Calculated properties

DFT-r2SCAN gives AlS₅Sr₂Zr (space group Cmc2₁) a cell volume of 823.0 Å³ and a number of formula units Z of 4. DFT-r2SCAN predicts that AlC₄Ti₈ (space group I4/m) has a cell volume of 349.2 Å³ and a number of atoms in the cell of 26. r2SCANh gives BaO₆PbTi₂ (space group R3m) a cell volume (hexagonal axes, 30 atoms) of 380.7 Å³ and a volume per atom of 12.69 Å³. MACE-MPA-0 (machine-learned potential) gives FeHf₃ (space group P4/mmm) a cell volume of 74.79 Å³ and a number of formula units Z of 1. MS2 gives NaScTe₂ (space group P3̄m1) a cell volume of 115.5 Å³, a number of atoms in the cell of 4 and a volume per atom of 28.86 Å³. r2SCAN+U gives AlF₆Fe (space group Fm3̄m) a cell volume (Z = 4) of 415.4 Å³ and a volume per atom of 12.98 Å³. vdW-DF2 gives SrAg2Se2 (space group P-3m1) a cell volume of 139.0 Å³, a number of atoms in the cell of 5 and a volume per atom of 27.81 Å³. DFT-r2SCAN gives Pd₃Te₂ (space group R32) a cell volume (hexagonal axes, 15 atoms) of 323.0 Å³. r2SCANh gives hexagonal GaO₃Y (space group P6₃cm) a cell volume of 366.0 Å³ and a number of atoms in the cell of 30. r2SCAN+U predicts that MnSnGeO6 (space group P312) has a cell volume of 90.90 Å³ and a number of atoms in the cell of 9. PET-OMat-S+D3(BJ) (machine-learned potential) predicts that Mg₂N₄SiSn (space group Aem2) has a cell volume of 391.9 Å³ and a number of formula units Z of 4. MACE-MPA-0 (machine-learned potential) predicts that Cd₄S₃Te (space group R3m) has a cell volume (hexagonal axes) of 689.3 Å³, a number of formula units Z of 3 and a volume per atom of 28.72 Å³. Stillinger-Weber (force field) predicts that hexagonal zinc telluride (space group P6₃mc) has a cell volume of 113.5 Å³, a number of formula units Z of 2 and a volume per atom of 28.38 Å³. DFT-r2SCAN predicts that Cu₃V (space group P6₃/mmc) (remark: not the ground state) has a cell volume (Z = 2) of 99.20 Å³ and a volume per atom of 12.40 Å³. DFT (LDA) gives Ag₂CuSn (space group Fm3̄m) a cell volume (Z = 4) of 261.6 Å³ and a volume per atom of 16.35 Å³. PET-OMat-S (machine-learned potential) gives CdMnO₃ (space group I4/mcm) a cell volume (20 atoms) of 217.5 Å³.